First-principles data

crystalline Mo3Ti gate on ZrO2
functional: r2SCAN
remark: a learned potential made the glass
work function of the parted electrode: 4.513 eV
unrelaxed work of separation: 2.962 J/m²

RuTi gate on Al2O3
functional: r2SCAN
remark: a learned potential made the glass
work function of the parted electrode: 3.55 eV
unrelaxed work of separation: 2.98 J/m²

Nb3Fe gate on ZrO2
functional: r2SCAN
remark: a learned potential made the glass
work function of the parted electrode: 3.826 eV
unrelaxed work of separation: 3.392 J/m²

CoV on amorphous Al2O3
functional: r2SCAN
remark: a learned potential made the glass
work function of the parted electrode: 4.00 eV
unrelaxed work of separation: 2.20 J/m²

crystalline Pt3Ti gate on ZrO2, with 7 O/nm² at the interface
functional: r2SCAN
remark: a learned potential made the glass
work function of the parted electrode: 5.427 eV
unrelaxed work of separation: 4.485 J/m²

largely disordered CaW gate on Al2O3, with 7 O/nm² at the interface
functional: r2SCAN
remark: a learned potential made the glass
work function of the parted electrode: 2.785 eV